Compound; Symmetry; Functional; Result
Ba1 La1 Sb2 Se6; P2_1/c; r²SCAN+rVV10 shifted to the HSE06 gap; "calculated absorption onset relative to the band gap 0.55 eV; photon energy at which the direct absorption coefficient reaches 10 μm⁻¹ 2.06 eV; linear absorption coefficient (direct transitions, 589 nm) 11 per μm; limiting efficiency of a 0.5-micrometre-thick solar cell based on the direct absorption spectrum 17.3 %"
Am3 O16 Sr1 V4; P-4m2; DFT-r2SCAN; D(EF) 0.39 per eV per atom